Calculated properties

Task: estimate the r²SCAN+rVV10 result for C$_{26}$H$_{34}$Br$_4$Ru$_2$ (space group P$\bar{1}$, triclinic).
Answer: effective hole mass along a direction 6 degrees from the crystallographic b axis 8.1 m₀ and hole effective mass at 12° from the a* axis 18 m₀

Q: What does r²SCAN give for the bismuth scandium oxide BiScO$_3$ (space group R$\bar{3}$, rhombohedral)?
A: The hole effective mass m$_h$* in the (001) plane is 2.1 m₀ and the c-axis hole effective mass is 1.2 m₀.

Q: What does r²SCAN+rVV10 give for the thallium copper gallium bromide TlCuGa$_2$Br$_8$ (space group P$\bar{3}$, trigonal)?
A: The hole effective mass m$_h$* in the (001) plane is 12 m₀ and the c-axis hole effective mass is 8.9 m₀.

Task: estimate the r²SCAN result for KLuO2 (space group R-3m).
Answer: hole effective mass m$_h$* in the (001) plane 1.2 m₀ and c-axis hole effective mass 12 m₀

Q: What does r²SCAN+U give for Li4MnWO6 (space group No. 5)?
A: The hole mass m$_h$ at 5 degrees from [101] is 7.4 m₀, the hole effective mass along [010] is 7.7 m₀ and the hole mass m$_h$ at 6 degrees from [10$\bar{1}$] is 28 m₀.

Q: What does r²SCAN+rVV10 give for the potassium silver zinc chloride KAgZn$_2$Cl$_6$ (space group C2/c, monoclinic)?
A: The hole mass m$_h$ at 8 degrees from [10$\bar{1}$] is 3.8 m₀, the hole effective mass along [010] is 10 m₀ and the hole mass m$_h$ at 29 degrees from [101] is 12 m₀.

Q: What does r²SCAN+rVV10 give for the cesium copper sulfide Cs$_4$Cu$_6$S$_5$ (space group P31m, trigonal)?
A: The hole effective mass m$_h$* in the (001) plane is 2.5 m₀ and the c-axis hole effective mass is 7.7 m₀.

Q: What does r²SCAN give for GeSiON$_2$ (space group Cm, monoclinic)?
A: The hole effective mass along [100] is 1.7 m₀, the hole effective mass along [010] is 3.0 m₀ and the c-axis hole effective mass is 19 m₀.

Q: What does r²SCAN give for BaScHO$_2$ (space group P3$_2$21, trigonal)?
A: The hole effective mass m$_h$* in the (001) plane is 2.0 m₀ and the c-axis hole effective mass is 1.4 m₀.

Q: What does r²SCAN give for RbMgH$_2$F (space group P4/mmm, tetragonal)?
A: The hole effective mass m$_h$* in the (001) plane is 0.56 m₀ and the c-axis hole effective mass is 1.9 m₀.

Task: estimate the r²SCAN result for the lithium oxide Li$_2$O$_2$ (space group Immm, orthorhombic).
Answer: hole effective mass along [100] 1.2 m₀, hole effective mass along [010] 2.4 m₀ and c-axis hole effective mass 6.5 m₀

Q: What does r²SCAN give for Cu2InAlSe2S2 (space group C2)?
A: The m* of holes at 13° from the normal to (001) is 1.1 m₀, the hole effective mass along [010] is 1.2 m₀ and the effective hole mass along a direction 13° from the a axis is 1.7 m₀.

Q: What does r²SCAN give for Cs$_2$ZrGe$_3$O$_9$ (space group P6$_3$/m, hexagonal)?
A: The hole effective mass m$_h$* in the (001) plane is 11 m₀ and the c-axis hole effective mass is 2.6 m₀.

Task: estimate the r²SCAN+rVV10 result for Na$_5$OI$_2$Br (space group Immm, orthorhombic).
Answer: hole effective mass along [100] 2.6 m₀, c-axis hole effective mass 23 m₀ and hole effective mass along [010] 36 m₀

Task: estimate the r²SCAN result for NH$_4$LiSO$_4$ (space group Pna2$_1$, orthorhombic).
Answer: hole effective mass along [100] 6.7 m₀, hole effective mass along [010] 25 m₀ and c-axis hole effective mass 28 m₀

Q: What does r²SCAN give for CaO (space group Cmcm)?
A: The c-axis hole effective mass is 0.43 m₀, the hole effective mass along [010] is 3.3 m₀ and the hole effective mass along [100] is 3.7 m₀.

Q: What does r²SCAN+rVV10 give for the barium strontium aluminum arsenide Ba$_2$SrAl$_2$As$_4$ (space group C2/m, monoclinic)?
A: The hole effective mass at 10 degrees from the crystallographic c direction is 0.38 m₀, the hole effective mass along [010] is 0.77 m₀ and the hole effective mass at 10° from the a* axis is 1.2 m₀.